First-principles data

Within M06-SX, CaAu4In2 [I4/mmm] (-2% biaxial strain in the (100) plane) is found to have a D(E) averaged from about 0.2 eV below to about 0.2 eV above E$_F$ of 0.245 states/eV per atom.